{"formula": "Li4V7O12", "sg": "P21", "xc": "r²SCAN+U", "remark": "the magnetic order is undecided", "magnetic moment [μB/formula unit]": 0.00}
{"formula": "Ga2S3", "sg": "Imm2", "xc": "r²SCAN+rVV10", "magnetic moment [μB/formula unit]": 0.00}
{"formula": "ZnCoF5", "sg": "P-1", "xc": "r²SCAN+U", "magnetic moment [μB/formula unit]": 0.00}
{"formula": "CuNiCoSe4", "sg": "Imma", "xc": "DFT (r2SCAN)", "magnetic moment [μB/formula unit]": 0.3}